Formula, Space group, System, Functional, Longest distance from Zr to its first shell of neighbours [Å], Mean transverse strain [%]
ZrScRh10, C2/m, -0.75% uniaxial strain parallel to [100], r2SCAN, 2.809, 0.267